First-principles data

| formula | space group | method | remark | result |
|---|---|---|---|---|
| Ga₂AlAs₂Sb | I-4m2, No. 119 | PBEsol+D3(BJ) | - | unit-cell volume (Z = 2) 293.0 Å³ |
| LiH | Fm-3m | r2SCAN+D4 | - | unit-cell volume (Z = 4) 63.36 Å³ |
| ZrTiCu2 | Amm2 | EAM (force field) | doubtful: it relaxed to a cell whose proportions differ from the given one's by over 8% | unit-cell volume 123.3 Å³; number of atoms in the cell 8 |
| Rb₃TaO₈ | I-42m, No. 121 | WC | - | unit-cell volume (24 atoms) 390.4 Å³ |
| BaCu₂Se₂ | I4/mmm, No. 139 | DFT-LDA | - | unit-cell volume 202.9 Å³; number of atoms in the cell 10 |
| rock-salt yttrium nitride | Fm-3m, No. 225 | SCAN | - | unit-cell volume 116.7 Å³; number of formula units Z 4 |
| hexabromodisilane | C2/m, No. 12 | rev-vdW-DF2 | - | unit-cell volume (Z = 4) 529.0 Å³; volume per atom 33.06 Å³ |
| PtGa2 | I4/mcm | r²SCAN | - | unit-cell volume (12 atoms) 197.3 Å³ |
| Mg15BeTe8S8 | C2 | HSEsol | - | unit-cell volume 1691 Å³; number of atoms in the cell 64 |
| La3Co2 | R-3 | BLYP | - | unit-cell volume (hexagonal axes) 1194 Å³; number of atoms in the cell 45; volume per atom 26.53 Å³ |
| WSe3 | P4/nmm | PET-OMAD-S (machine-learned potential) | doubtful: it relaxed to a cell whose proportions differ from the given one's by over 8% | unit-cell volume (Z = 2) 258.8 Å³ |
| Ba₂Ag₂S₂Se | C2/m, No. 12 | AM05 | - | unit-cell volume (14 atoms) 389.6 Å³ |
| VPtGa | I4mm, No. 107 | PET-OMat-S (machine-learned potential) | - | unit-cell volume (Z = 2) 87.23 Å³ |
| LaFe3(BO3)4 | R32 | r2SCAN+U | - | unit-cell volume (hexagonal axes) 619.2 Å³; number of formula units Z 3 |
| Sr₂MgBi₂ | Cmc2₁, No. 36 | GGA-PBE | - | unit-cell volume 728.8 Å³; number of formula units Z 4; volume per atom 36.44 Å³ |
| rock-salt ZrC | Fm-3m | r2SCAN+D3 | - | unit-cell volume (8 atoms) 103.5 Å³ |
| AgNpO₄ | P2₁/c, No. 14 | r²SCAN | - | unit-cell volume 331.4 Å³; number of formula units Z 4 |
| ordered In₀.₂Ga₀.₂Al₀.₆N | R3m, No. 160 | GGA-PBE | - | unit-cell volume (hexagonal axes) 356.5 Å³; number of atoms in the cell 30; volume per atom 11.88 Å³ |
| Au3In2Ga | Cmcm | r²SCAN | - | unit-cell volume 499.7 Å³; number of atoms in the cell 24; volume per atom 20.82 Å³ |
| Cd₂PdPtH₈ | C2/m, No. 12 | GGA-PBEsol | - | unit-cell volume (Z = 2) 227.3 Å³ |
| thallium(I) nitrate | R3m, No. 160 | HSE12s | - | unit-cell volume (hexagonal axes, Z = 3) 273.6 Å³; volume per atom 18.24 Å³ |
| C₁₀H₂₂MnN₄O₁₆P₄ | P-1, No. 2 | r2SCAN+U+rVV10 | - | unit-cell volume 521.6 Å³; number of formula units Z 1 |
| CoNiSi4 | R-3m | GGA-PBEsol | - | unit-cell volume (hexagonal axes, Z = 3) 227.6 Å³; volume per atom 12.65 Å³ |
| K2NiF4-type dicalcium silicate | - | MACE-MPA-0 (machine-learned potential) | - | unit-cell volume (14 atoms) 152.9 Å³; volume per atom 10.92 Å³ |